DFT results

* PtNa2Se2 (space group Cmc21), Pt self-interstitial, growth conditions giving the lowest defect formation energy: r²SCAN with HSE06 band edges (remark: further charges may be stable) energy of formation for net charge +2 with the electron chemical potential at the VBM 0.82 eV, energy of formation for net charge +1 with the electron chemical potential at the VBM 0.90 eV, energy of formation for net charge 0 with the electron chemical potential at the VBM 1.48 eV
* NpCr2Rb3Se6 (space group C2/m): r²SCAN+rVV10 electron DOS effective mass 3.0 m0, effective density of states in the conduction band at room temperature 1.3e+20 per cm³, spacing of the two lowest conduction bands in the spin channel of the CBM 0.02 eV, energy of the opposite-spin conduction band minimum above the CBM 0.70 eV, hole effective mass 4.6 m0, effective hole mass for density of states calculations 4.6 m0
* Co2TaB (space group P21/c), neutral Co vacancy defect, in the cobalt-rich limit, 4e position at fractional coordinates 0.28, 0.56, 0.85: DFT (r2SCAN) unrelaxed defect formation energy 2.30 eV, total magnetic moment change ΔM 1 μ_B
* PtNb4Ta (space group P21/m): DFT (r2SCAN) partial DOS of Ta 5d states at EF per eV and Ta atom 0.92, partial DOS of Nb 4d states at EF per eV and Nb atom 0.72, partial DOS of Pt 5d states at EF per eV and Pt atom 0.33
* Sn2PtMg2 (space group P-1): DFT (r2SCAN) imaginary part of the interband dielectric function at 3 eV 16, imaginary part of the interband dielectric function at 5 eV 6.2
* Nb2Zr2Ge3 (space group C2/m), +1.5% (001) biaxial strain: hybrid DFT (HSE06) D(E) averaged from about 0.2 eV below to about 0.2 eV above EF 0.333 states/eV per atom, ΔE vs. the undeformed cell 6.284 meV/atom, mean biaxial stress (tension positive) 3.590 GPa
* Tb2OS2 (space group P21/c): DFT (r2SCAN) mean Bader atomic volume of terbium 15.3 Å3, mean Bader atomic volume of oxygen 12.8 Å3, mean Bader atomic volume of sulfur 27.1 Å3
* orthorhombic Mo2C: DFT (LDA) D_calc 9.40 g/cm^3, signed distance to the hull of all other phases (positive above) -50 meV/atom, DOS(EF) 0.53 per eV per atom; vs experiment: density = 9.18 g/cm³ (β, orthorhombic)
* CuAuSrSi2 (space group I-4m2): DFT (r2SCAN) ρ0λ along c 11.43 10⁻¹⁶ Ω m²
* YMn2Se4 (space group Cmcm): DFT (r2SCAN) magnetic moment 1.29 μ_B/atom
* Bi2AlY6 (space group P-62m): r²SCAN+rVV10 ΔEf -0.67 eV/atom
* Ba4TiP4 (space group P-43n): r²SCAN+rVV10 and r²SCAN (remark: signs depend on the cell's orientation) piezoelectric coefficient d14 7.5 pC/N